We ran r²SCAN+U on TiBa2Si2O7Te [P4bm, tetragonal] and found that its total magnetic moment is 0.00 μB per formula unit.
When CuSrCl4 [I4/mcm, tetragonal] is calculated with r²SCANh (remark: another spin order may be lower), the magnetic moment is 1.00 μB per formula unit.
When AgPdMg2 [P4/mmm, tetragonal] is calculated with r²SCAN, the net magnetic moment is 0.00 μB per formula unit.
When Mn7Ge [Fm-3m, cubic] is calculated with PBEsol+SOC (remark: another spin order may be lower), the magnetic moment is 22.82 μB/formula unit.